Simulation summary

- LiAlSiS4 (P222): evGW0 from r2SCAN minimum direct band gap (evGW0) 5.53 eV
- Ba2YCl7 (P2_1/c): r2SCAN+rVV10 V/N 27.5 Å³ per atom
- MgS (P6_3mc): DFT-PBEsol static dielectric constant 6.7 [lab value: MgS (rock salt, Fm-3m): static permittivity 11]
- GdIrSn (P-62m): r2SCAN+rVV10 mass density 12.24 g/cm³, cohesive energy (E_coh) 6.01 eV/atom, DOS(E_F) 0.54 per eV per atom
- ZrMo2O8 (P-3m1): r2SCAN+rVV10 mass density 4.07 g/cm³, E_hull (compound itself excluded from the hull) 33 meV atom⁻¹, cohesive energy (E_coh) 6.24 eV/atom [lab value: ZrMo2O8 (phase not stated): density 3.9 g/cm³]
- MoSiAs (P4/nmm): r2SCAN+SOC density of states N(E) averaged over approximately E_F ± 0.2 eV 0.537 states/eV per atom
- rutile FeF2, +2% axial strain in the [100] direction: DFT-PBE maximum site-projected spin moment 3.604 μB, strain-induced change in total energy 0.608 meV atom⁻¹, axial stress under uniaxial loading (tensile positive) 0.917 GPa [lab value: unstrained FeF2 (P42/mnm): ordered moment 4 μB (for Fe, 23 K)]
- Co2PtNi5 (P4/mmm): SevenNet-l3i5 (machine-learned potential) arithmetic mean of the Voigt and Reuss shear moduli 96.23 GPa, Hill Young's modulus E_H 255.3 GPa, second-order elastic constant C11 386.0 GPa, second-order elastic constant C12 131.7 GPa, second-order elastic constant C13 210.5 GPa, second-order elastic constant C33 332.9 GPa